Computed values

r2SCAN gives KLaBiScO₆ [F4̄3m] a magnetic moment of 0.00 μB per atom.

PBE gives LiBePO₄ [I4̄] a magnetic moment of 0.00 μB per atom.

r2SCAN predicts that KBH₄ [Pm3̄n] has a magnetic moment of 0.00 μB per atom.

r2SCAN predicts that CsCuO [Cmcm] has a magnetic moment of 0.00 μB per atom.

rSCAN predicts that MnFe₃ [P4/mmm] (+1% equibiaxial strain in (110)) has a magnetic moment of 2.75 μB per atom.

r2SCAN gives PbHgMo₂S₄ [P3̄m1] a magnetic moment of 0.00 μB per atom.

optB86b-vdW gives ZrTe3 [P21/m] a magnetic moment of 0.00 μB per atom.

r²SCAN+rVV10 predicts that SrAu4Zn2 [I4/mmm] has a magnetic moment of 0.00 μB per atom.